monoclinic ScAlGe (P2_1/m) / N12 / volume per atom 17.2 Å^3/atom
trigonal Cr2In2C (P-3m1) / r²SCAN / mass density 7.43 g/cc / cohesive energy (E_coh) 3.80 eV/atom / density of states at the Fermi level 0.552 per eV per atom
triclinic C18H17FO2S (P-1) / r2SCAN+rVV10 / mean atoms-in-molecules (AIM) basin volume for C 10.3 Å^3 / mean atoms-in-molecules (AIM) basin volume for H 6.5 Å^3 / mean atoms-in-molecules (AIM) basin volume for O 15.7 Å^3 / mean atoms-in-molecules (AIM) basin volume for S 15.2 Å^3 / mean atoms-in-molecules (AIM) basin volume for F 16.7 Å^3
hexagonal MgCo2Al9 (P6/mmm) / r²SCAN / average Mg Bader charge 1.21 e / average Co Bader charge -5.03 e / average Al Bader charge 0.98 e